When TaWGe [P-62m] is calculated with r²SCAN (remark: metallic, and in good metals electrons carry most of the heat), the Pugh's ductility index (B/G) is 2.15, the speed of longitudinal sound waves is 5.09 km s⁻¹, the shear sound velocity is 2.73 km s⁻¹, the Debye sound velocity vD is 3.05 km s⁻¹, the ΘD is 361 K and the minimum phonon thermal conductivity is 0.93 W m⁻¹ K⁻¹. We ran r²SCAN on BaAu4Sn4 [C2/m] and found that its Bader volume averaged over Ba sites is 27.2 Å³, its Bader volume averaged over Au sites is 28.0 Å³ and its Bader volume averaged over Sn sites is 24.4 Å³. When C9H6OS [Pc] is calculated with r2SCAN+rVV10, the density-of-states mass of conduction electrons is 6.5 mₑ, the effective density of states in the conduction band at 300 K is 4.1e+20 per cm³, the E_CB2 − E_CB1 is 0.00 eV, the hole mass is 4.9 mₑ, the effective hole mass for density of states calculations is 3.9 mₑ and the effective density of states in the valence band at 300 K is 1.9e+20 per cm³. We ran r²SCAN on PtIrO4 [Cmmm] and found that its nearest-neighbour Ir–O distance is 1.95 Å and its nearest-neighbour Pt–O distance is 1.99 Å. When CoPtTe4 [P2/m] is calculated with r2SCAN+rVV10, the nearest-neighbour Co–Te distance is 2.55 Å and the nearest-neighbour Pt–Te distance is 2.67 Å. We ran HSE06 with spin–orbit coupling on mobile holes (h⁺) in Ag3Sn2Ge3P6 [I-43m] and found that its 300 K Seebeck coefficient when doped to 1e+18 carriers per cubic centimeter is 624 uV/K, its 300 K Seebeck coefficient when doped to 1e+19 carriers per cubic centimeter is 425 uV/K, its 300 K Seebeck coefficient when doped to 1e+20 carriers per cubic centimeter is 224 uV/K and its 300 K Seebeck coefficient when doped to 1e+21 carriers per cubic centimeter is 30 uV/K. We ran r²SCAN on Nb3NiSi3 [C2/m] and found that its C11 is 344 GPa, its C12 is 155 GPa, its C13 is 133 GPa, its C22 is 303 GPa, its C23 is 153 GPa and its C33 is 340 GPa. We ran r²SCAN on Ru2CoAl4 [R-3m] (-2% uniaxial strain along [11-20]) and found that its average volume per atom is 14 Å^3/atom.